DFT results

compound; symmetry; functional; result
K2CeCrSe4; P2/m; r2SCAN+rVV10; "volume of the conventional unit cell 217.9 Å³; number of atoms in the cell 8; volume per atom 27.24 Å³"
α-Sn; Fd-3m; PBE+D2; volume of the conventional unit cell (8 atoms) 275.8 Å³
Cu; Fm-3m; AM05; "volume of the conventional unit cell 45.34 Å³; number of atoms in the cell 4; volume per atom 11.34 Å³"
Na3WO3F3; R3; AM05; "volume of the conventional unit cell (hexagonal axes) 415.5 Å³; number of formula units Z 3; volume per atom 13.85 Å³"
Ti2Co; I4/mcm; PET-OMat-S (machine-learned potential); "volume of the conventional unit cell 177.2 Å³; number of atoms in the cell 12"
Hg2InAlCl4; Cm; DFT (PBEsol); "volume of the conventional unit cell 480.7 Å³; number of formula units Z 2"
Nb4HgAlC2; Amm2; DFT (r2SCAN); "volume of the conventional unit cell 243.3 Å³; number of formula units Z 2"
α-V2O5; Pmmn; PET-MAD-S 1.6 (machine-learned potential); volume of the conventional unit cell (Z = 2) 181.4 Å³
CuZnS2; Pmc21; MACE-MPA-0 (machine-learned potential); "volume of the conventional unit cell 153.5 Å³; number of atoms in the cell 8"
Fr4K2ICl5; P-3m1; DFT (PBEsol); "volume of the conventional unit cell 492.7 Å³; number of atoms in the cell 12"
In3NPSb; P3m1; DFT (PBEsol); volume of the conventional unit cell (Z = 1) 146.5 Å³
Y2SSe2; C2/m; PET-MAD-S 1.6 (machine-learned potential); volume of the conventional unit cell (20 atoms) 553.5 Å³
Mn2C; P63/mmc; DFT (PBEsol); "volume of the conventional unit cell (6 atoms) 51.46 Å³; volume per atom 8.576 Å³"
Ba2InSi3; Cm; HSEsol; volume of the conventional unit cell (12 atoms) 325.2 Å³
rutile-type IrO2; -; DFT (r2SCAN); "volume of the conventional unit cell 63.66 Å³; number of formula units Z 2"
TiTaGe2Si2; F222; DFT (PBEsol); volume of the conventional unit cell (Z = 4) 357.4 Å³
CoPtAl2; Pmc21; hybrid DFT (HSE06); "volume of the conventional unit cell (Z = 2) 107.3 Å³; volume per atom 13.41 Å³"
Pa2BrCl8; C2/m; r2SCAN+rVV10; "volume of the conventional unit cell 753.7 Å³; number of atoms in the cell 22"
TaSiGe; P3212; LAK; "volume of the conventional unit cell 140.0 Å³; number of formula units Z 3"
Na3Ti2Si2O8(PO4); Cc; DFT (r2SCAN); "volume of the conventional unit cell 968.0 Å³; number of formula units Z 4"
GaAlO3; R3c; SevenNet-l3i5+D3(BJ) (machine-learned potential); volume of the conventional unit cell (hexagonal axes, 30 atoms) 276.2 Å³
ZnThN2; Pmmn; DFT (r2SCAN); volume of the conventional unit cell (8 atoms) 123.8 Å³
BaAgZn6; P4/mmm; DFT (LDA); volume of the conventional unit cell (Z = 1) 149.1 Å³
MgS; P63mc; MACE-MPA-0 (machine-learned potential); "volume of the conventional unit cell 278.6 Å³; number of atoms in the cell 12"